Computed values

Calculations on LaIr2SnSi in I4mm with LAK yield a conventional cell volume of 203.6 Å³ and a number of formula units Z of 2.

Calculations on Ag6AsPS8 in Pm with PET-MAD-S 1.6 (machine-learned potential) yield a cell volume (Z = 1) of 348.7 Å³.

Calculations on Bi2CrSbS6 in P21/m with r²SCAN+rVV10 yield a unit cell volume (40 atoms) of 935.2 Å³.

Calculations on NaInSnS4 in P2/m with PBE yield a conventional cell volume (7 atoms) of 172.1 Å³.

With PET-MAD-S 1.6 (machine-learned potential), we obtain for Ti3TaSi4 in Pmmm a volume of the conventional unit cell of 118.1 Å³, a number of formula units Z of 1 and a volume per atom of 14.76 Å³.

Calculations on ScInGa2Al4P8 in Pm with PBEsol yield a volume of the unit cell (Z = 1) of 344.3 Å³.

With HSE06+D3, we obtain for Sn2PtSe5S in Cm a cell volume V (Z = 2) of 441.6 Å³.

With AM05, we obtain for InAlP2 in I-42d a unit cell volume of 364.5 Å³ and a number of formula units Z of 4.

Calculations on Nb3Ru2Al in P4/mmm with r2SCAN yield a cell volume (6 atoms) of 97.67 Å³.

With HSE06, we obtain for Ti6Nb3NiPd2 in Cmmm a unit cell volume of 384.7 Å³ and a number of formula units Z of 2.

With r²SCANh, we obtain for CsGaP in Immm a unit cell volume of 397.1 Å³ and a number of formula units Z of 4.

Calculations on L12 Mg3Sn with MACE-MPA-0 (machine-learned potential) yield a conventional cell volume (Z = 1) of 89.90 Å³ and a volume per atom of 22.47 Å³.

With PBE, we obtain for wurtzite MgTe in P63mc a volume of the conventional unit cell (Z = 2) of 140.4 Å³.

With r²SCAN+rVV10, we obtain for Cs2RuI2F4 in C2/m a volume of the unit cell of 496.6 Å³, a number of atoms in the cell of 18 and a volume per atom of 27.59 Å³.

Calculations on ordered Si0.25Ge0.75O2 in P2 with r2SCAN yield a cell volume V (12 atoms) of 105.3 Å³.

With LDA, we obtain for K3VTe4 in I-43m a cell volume of 536.3 Å³ and a number of atoms in the cell of 16.

Calculations on Pb2CoTeO6 in R-3 with PET-OMat-S (machine-learned potential) yield a cell volume V (hexagonal axes, 30 atoms) of 401.4 Å³.

Calculations on Cu2O in P42/mnm with r2SCAN yield a conventional cell volume of 67.90 Å³, a number of formula units Z of 2 and a volume per atom of 11.32 Å³.

Calculations on Rb2CdCl4 in I4/mmm with r²SCAN+rVV10 yield a unit-cell volume (Z = 2) of 431.2 Å³.

Calculations on Ca3CS in Pm-3m with PBEsol+D3(BJ) yield a unit cell volume of 109.2 Å³ and a number of atoms in the cell of 5.

With LDA, we obtain for Ca2Co3Ag in R-3m a cell volume V (hexagonal axes) of 278.7 Å³, a number of formula units Z of 3 and a volume per atom of 15.48 Å³.

With r2SCAN, we obtain for BaPd2Au10 in Fmmm a volume of the unit cell of 1000 Å³ and a number of atoms in the cell of 52.

With PBEsol, we obtain for Tl3ClBr2 in Immm a unit-cell volume (Z = 2) of 409.0 Å³.

With MACE-MPA-0+D3(BJ) (machine-learned potential), we obtain for GaIn3SbP2As in Cm a volume of the unit cell of 869.9 Å³ and a number of formula units Z of 4.